First-principles data

Fe3TiTl2 [P4/mmm] by hybrid DFT (HSE06) (remark: doubtful; another spin order may be lower) -> total magnetic moment per formula unit 7.10 μB
ScRuCo2C [P4/mmm] by DFT (PBEsol) (remark: other calculations of this phase find no net moment) -> total spin moment per formula unit 0.94 μB
AuKO2 [Cmce] by r²SCANh -> net magnetic moment 0.00 μB per formula unit
CrHg2O4 [I4/mmm] by DFT (PBE) (remark: another spin order may be lower) -> net magnetic moment 1.04 μB/formula unit
LiCdInI3Br [Pnma] by DFT (r2SCAN) -> total spin moment 0.00 μB/formula unit
FeNiSn2 [P6/mmm] by DFT (r2SCAN) (remark: another spin order may be lower) -> total magnetic moment 2.42 μB/formula unit
H4InNa [Cmcm] by r²SCAN+rVV10 -> net magnetic moment 0.00 μB/formula unit
AgPuTe2 [P-421m] by r²SCAN+rVV10 -> net magnetic moment 5.0 μB/formula unit